1. AgBTe2 in C2/m: PET-MAD-S 1.6 (machine-learned potential) conventional cell volume (16 atoms) 402.5 Å³
2. PtPdSe4 in P21/c: PBEsol unit cell volume (Z = 2) 262.3 Å³
3. MgCdZn2Se4 in I-4: r2SCAN unit-cell volume 400.3 Å³, number of formula units Z 2
4. Pb2ZrO4 in I4/mmm: LAK cell volume V (14 atoms) 227.9 Å³
5. BaCaTi2O6 in Pmm2: r2SCAN unit cell volume 123.9 Å³, number of formula units Z 1
6. Zr2AgCu in P4mm: TM (remark: doubtful: the cell isn't fully relaxed) unit-cell volume 73.44 Å³, number of formula units Z 1
7. Ga3O3N in Pm: r2SCAN cell volume V 359.5 Å³, number of formula units Z 4, volume per atom 12.84 Å³
8. Pb2S3 in C2/m: BEEF-vdW (remark: doubtful) unit cell volume 292.2 Å³, number of formula units Z 2
9. Os2ReO6 in P42/mnm: PBEsol unit cell volume 192.1 Å³, number of formula units Z 2
10. TiAs2S6 in R3: r2SCAN+D3(BJ)-ATM unit cell volume (hexagonal axes, 27 atoms) 642.8 Å³
11. NdZrB2S in P3m1: PBE unit cell volume 75.25 Å³, number of atoms in the cell 5
12. Co2WSi6 in C222: PBEsol volume of the conventional unit cell (18 atoms) 222.6 Å³, volume per atom 12.37 Å³
13. PdSn4 in Ccce: PET-MAD-S 1.6 (machine-learned potential) cell volume V 484.2 Å³, number of atoms in the cell 20
14. AgCuS in Cmcm: PBE cell volume V 230.1 Å³, number of atoms in the cell 12
15. wurtzite InAs in P63mc: PBE conventional cell volume (4 atoms) 118.4 Å³, volume per atom 29.60 Å³
16. Sr2PtAuAl12 in I4/mmm: HSE06 conventional cell volume (Z = 2) 645.9 Å³